Computed values

At the r2SCAN meta-GGA level, intermetallic Ta₆CrRh [I4/mmm, no. 139] shows a Drude plasma energy ħΩ_p of 5.09 eV, a vF,rms of 5.32 ×10⁵ m/s, a ρ0λ product of 11.4 ×10⁻¹⁶ Ω m², a lowest free-carrier plasma energy of 3.62 eV, a maximum Drude plasma frequency of 5.69 eV and a product of bulk resistivity and mean free path (ρ0λ) along the optimal axis of 9.18 ×10⁻¹⁶ Ω m².

At the r2SCAN meta-GGA level, intermetallic Sc₆Rh₅Pd [Immm, no. 71] shows a Drude plasma energy ħΩ_p of 4.56 eV, a vF,rms of 5.27 ×10⁵ m/s, a ρ0λ product of 13.5 ×10⁻¹⁶ Ω m², a lowest free-carrier plasma energy of 3.69 eV, a maximum Drude plasma frequency of 4.94 eV and a product of bulk resistivity and mean free path (ρ0λ) along the optimal axis of 11.9 ×10⁻¹⁶ Ω m².

According to r2SCAN meta-GGA, intermetallic VCrGa [C2/m, no. 12] has a Drude plasma energy ħΩ_p of 2.59 eV, a vF,rms of 3.04 ×10⁵ m/s, a ρ0λ product of 24.9 ×10⁻¹⁶ Ω m², a lowest free-carrier plasma energy of 2.24 eV, a maximum Drude plasma frequency of 2.81 eV and a product of bulk resistivity and mean free path (ρ0λ) along the optimal axis of 22.3 ×10⁻¹⁶ Ω m².

At the r2SCAN meta-GGA level, ytterbium chromium silicide (YbCr₂Si₂) [I4/mmm, no. 139] shows a Drude plasma energy ħΩ_p of 3.07 eV, a vF,rms of 2.36 ×10⁵ m/s, a ρ0λ product of 17.4 ×10⁻¹⁶ Ω m², a lowest free-carrier plasma energy of 2.40 eV, a maximum Drude plasma frequency of 3.36 eV and a product of bulk resistivity and mean free path (ρ0λ) along the optimal axis of 14.6 ×10⁻¹⁶ Ω m².

According to r2SCAN+rVV10, barium lanthanum selenide (BaLa₄Se₆) [Cmcm, no. 63] has a Drude plasma energy ħΩ_p of 2.14 eV, a vF,rms of 3.95 ×10⁵ m/s, a ρ0λ product of 45.4 ×10⁻¹⁶ Ω m², a lowest free-carrier plasma energy of 0.43 eV, a maximum Drude plasma frequency of 2.75 eV and a product of bulk resistivity and mean free path (ρ0λ) along the optimal axis of 27.6 ×10⁻¹⁶ Ω m².

According to r2SCAN meta-GGA, Y6MgS8 [Fm-3m] has a Drude plasma energy ħΩ_p of 4.72 eV, a vF,rms of 9.02 ×10⁵ m/s and a ρ0λ product of 20.3 ×10⁻¹⁶ Ω m².

At the r2SCAN meta-GGA level, intermetallic ScPdZnGa [F-43m, no. 216] shows a Drude plasma energy ħΩ_p of 4.46 eV, a vF,rms of 6.21 ×10⁵ m/s and a ρ0λ product of 15.7 ×10⁻¹⁶ Ω m².

According to r2SCAN meta-GGA, intermetallic PdPtCu₂ [R3m, no. 160] has a Drude plasma energy ħΩ_p of 6.61 eV, a vF,rms of 7.37 ×10⁵ m/s, a ρ0λ product of 8.62 ×10⁻¹⁶ Ω m², a lowest free-carrier plasma energy of 4.90 eV, a maximum Drude plasma frequency of 7.31 eV and a product of bulk resistivity and mean free path (ρ0λ) along the optimal axis of 7.01 ×10⁻¹⁶ Ω m².

According to r2SCAN+U, calcium yttrium nickel oxide (CaYNiO₄) [I4mm, no. 107] has a Drude plasma energy ħΩ_p of 2.12 eV, a vF,rms of 3.99 ×10⁵ m/s, a ρ0λ product of 47.2 ×10⁻¹⁶ Ω m², a lowest free-carrier plasma energy of 0.84 eV, a maximum Drude plasma frequency of 2.52 eV and a product of bulk resistivity and mean free path (ρ0λ) along the optimal axis of 33.7 ×10⁻¹⁶ Ω m².

According to r2SCAN meta-GGA, Zr3Fe7ZnAl [R3m] has a Drude plasma energy ħΩ_p of 1.24 eV, a vF,rms of 1.49 ×10⁵ m/s, a ρ0λ product of 51.9 ×10⁻¹⁶ Ω m², a lowest free-carrier plasma energy of 1.03 eV, a maximum Drude plasma frequency of 1.34 eV and a product of bulk resistivity and mean free path (ρ0λ) along the optimal axis of 46.3 ×10⁻¹⁶ Ω m².

According to r2SCAN meta-GGA, intermetallic YSc₈ [I4/mmm, no. 139] has a Drude plasma energy ħΩ_p of 2.91 eV, a vF,rms of 3.00 ×10⁵ m/s, a ρ0λ product of 18.7 ×10⁻¹⁶ Ω m², a lowest free-carrier plasma energy of 2.69 eV, a maximum Drude plasma frequency of 3.30 eV and a product of bulk resistivity and mean free path (ρ0λ) along the optimal axis of 14.4 ×10⁻¹⁶ Ω m².

At the r2SCAN meta-GGA level, intermetallic Cu₅AgAl₂ [Pbam, no. 55] shows a Drude plasma energy ħΩ_p of 8.28 eV, a vF,rms of 10.9 ×10⁵ m/s, a ρ0λ product of 8.00 ×10⁻¹⁶ Ω m², a lowest free-carrier plasma energy of 8.12 eV, a maximum Drude plasma frequency of 8.37 eV and a product of bulk resistivity and mean free path (ρ0λ) along the optimal axis of 7.78 ×10⁻¹⁶ Ω m².

According to r2SCAN meta-GGA, intermetallic Ti₃Co₂Pd [P4/mmm, no. 123] has a Drude plasma energy ħΩ_p of 3.29 eV, a vF,rms of 2.91 ×10⁵ m/s, a ρ0λ product of 14.5 ×10⁻¹⁶ Ω m², a lowest free-carrier plasma energy of 1.06 eV, a maximum Drude plasma frequency of 3.96 eV and a product of bulk resistivity and mean free path (ρ0λ) along the optimal axis of 10.1 ×10⁻¹⁶ Ω m².

According to r2SCAN meta-GGA, intermetallic Ca₆Ni₂Sn [Immm, no. 71] has a Drude plasma energy ħΩ_p of 1.91 eV, a vF,rms of 2.92 ×10⁵ m/s, a ρ0λ product of 43.6 ×10⁻¹⁶ Ω m², a lowest free-carrier plasma energy of 1.43 eV, a maximum Drude plasma frequency of 2.57 eV and a product of bulk resistivity and mean free path (ρ0λ) along the optimal axis of 28.2 ×10⁻¹⁶ Ω m².

At the r2SCAN meta-GGA level, Bi2CdNpO8 [Cmmm] shows a Drude plasma energy ħΩ_p of 1.26 eV, a vF,rms of 2.58 ×10⁵ m/s, a ρ0λ product of 93.8 ×10⁻¹⁶ Ω m², a lowest free-carrier plasma energy of 0.75 eV, a maximum Drude plasma frequency of 1.85 eV and a product of bulk resistivity and mean free path (ρ0λ) along the optimal axis of 49.7 ×10⁻¹⁶ Ω m².

According to r2SCAN meta-GGA, strontium iridium copper carbide (Sr₂IrCuC) [P4/mmm, no. 123] has a Drude plasma energy ħΩ_p of 4.22 eV, a vF,rms of 6.71 ×10⁵ m/s, a ρ0λ product of 19.5 ×10⁻¹⁶ Ω m², a lowest free-carrier plasma energy of 2.10 eV, a maximum Drude plasma frequency of 6.68 eV and a product of bulk resistivity and mean free path (ρ0λ) along the optimal axis of 8.05 ×10⁻¹⁶ Ω m².